Computed values

At the r2SCAN, quasi-harmonic to first order, at constant pressure, with the electrons' part, if any level, BeGeN2 [Pna21] shows a heat capacity at constant pressure at 300 K (r2SCAN) of 58.8 J/(mol K). According to r2SCAN, WFe4Ir [F-43m] has an energy above the hull (EAH) of 149 meV/atom, an E_coh of 5.59 eV atom⁻¹, a DOS at the Fermi level of 0.64 per eV per atom, a bare electronic specific heat coefficient γ of 9.06 mJ/(mol K²), a calculated density of 13.32 g/cm3 and an energy of formation including the spin-orbit interaction of 0.033 eV atom⁻¹.